| crystal | symmetry | functional | remark | result |
|---|---|---|---|---|
| Ti2TaAu2B4 | P-3m1, trigonal | r2SCAN | - | conventional cell volume (9 atoms) 105.8 Å³ |
| Co2PtAl4 | Imm2, orthorhombic | EAM (force field) | doubtful: it relaxed to a cell whose proportions differ from the given one's by over 8% | cell volume 201.8 Å³; number of atoms in the cell 14 |
| CsAuBr2Cl | Cm | MACE-MPA-0 (machine-learned potential) | - | cell volume 728.9 Å³; number of atoms in the cell 20 |
| SrMg2Bi2 | P-3m1 | PET-OMAD-S+D3(BJ) (machine-learned potential) | - | unit cell volume 148.4 Å³; number of formula units Z 1 |